Calculated properties

With DFT (PBEsol), we obtain for CoCuNi2 (P2/m) a calculated electronic band gap of 0.0 eV.

With hybrid DFT (HSE06), we obtain for Mg2MnN2 (magnesium manganese nitride) (C2/m, No. 12) a calculated electronic band gap of 0.7 eV.

Calculations on Sc3Cu5 (C2/c) (no spin) with DFT (r2SCAN) yield a calculated electronic band gap of 0.0 eV.

With PBE0, we obtain for CaGaGeH (P3m1) a calculated electronic band gap of 1.6 eV.

With DD-PBE0, we obtain for PNO2F6 (C2/m, No. 12) (P = 0.5 GPa) a calculated electronic band gap of 9.8 eV.

With DFT (r2SCAN), we obtain for intermetallic Y3Al (Pmmn, No. 59) a calculated electronic band gap of 0.0 eV.

With hybrid DFT (HSE06), we obtain for intermetallic CoIn2 (Fddd, No. 70) (uniaxial strain ∥ [001]: -1.5%) a calculated electronic band gap of 0.0 eV.

Experimentally, undoped GdLaCuO4 (I4/mmm) has an optical gap of 1.8 eV (single crystal, in the basal plane, 290 K, charge-transfer exciton absorption peak energy, reflectivity). Calculations on a random solid solution of GdLaCuO4 (I4/mmm, No. 139) with hybrid DFT (HSE06) yield a calculated electronic band gap of 2.4 eV.

With DFT (r2SCAN), we obtain for RhPtAg (P2/m) (1 + 1 superlattice) a calculated electronic band gap of 0.0 eV.

With hybrid DFT (HSE06), we obtain for MnNbMoO6 (manganese niobium molybdenum oxide) (P42nm, No. 102) a calculated electronic band gap of 1.7 eV.

Calculations on TlAgCd2F4Cl2 (I4mm) (at 1 GPa) with hybrid DFT (HSE06) (remark: doubtful: it relaxed to a cell whose proportions differ from the given one's by over 8%) yield a calculated electronic band gap of 2.7 eV.

Experimentally, NaSbO3 (ilmenite, R-3) has a band gap of 3.6 eV. With DD-RSH-CAM with spin-orbit coupling, we obtain for sodium antimonate (I41, No. 80) a calculated electronic band gap of 6.7 eV.

With hybrid DFT (HSE06), we obtain for BaTiGeO5 (C2/c, No. 15) a calculated electronic band gap of 4.3 eV.

Experimentally, WO3 (P21/c) has a band gap of 2.8 eV (n-type). Calculations on tungstic oxide (Pm-3m, No. 221) (+2.25% shear, axes [001] and [110]) with DFT (r2SCAN) yield a calculated electronic band gap of 0.9 eV.

Calculations on intermetallic LaRuZn (P-6m2, No. 187) with hybrid DFT (HSE06) yield a calculated electronic band gap of 0.0 eV.

Calculations on HgUBr3 (mercury uranium bromide) (R-3, No. 148) with hybrid DFT (HSE06) yield a calculated electronic band gap of 2.5 eV.

With DFT (r2SCAN), we obtain for Mg5Pd3 (P-62m) a calculated electronic band gap of 0.0 eV.

Calculations on CsNaNpCl6 (cesium sodium neptunium chloride) (P-31c, No. 163) with hybrid DFT (HSE06) yield a calculated electronic band gap of 3.8 eV.

Calculations on intermetallic V5MnRu2 (I4/mmm, No. 139) with DFT (r2SCAN) yield a calculated electronic band gap of 0.0 eV.

Calculations on Mg2Cr3VS8 (magnesium chromium vanadium sulfide) (R-3m, No. 166) with hybrid DFT (HSE06) yield a calculated electronic band gap of 2.0 eV.

Calculations on Pt2PdSi (platinum palladium silicide) (Fmmm, No. 69) (using the Pt2PdAl cell parameters) with hybrid DFT (HSE06) yield a calculated electronic band gap of 0.0 eV.

With HSE12s, we obtain for Au3GaBi2 (I4/mmm) (on the lattice of Au3SnBi2) a calculated electronic band gap of 0.0 eV.

With v2-sregTM, we obtain for Zr3S4Te2 (P-3m1, No. 164) (P = 3 GPa) a calculated electronic band gap of 0.0 eV.

Calculations on intermetallic CaCd5 (P6/mmm, No. 191) (using the CaAu5 cell parameters) with MS-B86bl yield a calculated electronic band gap of 0.0 eV.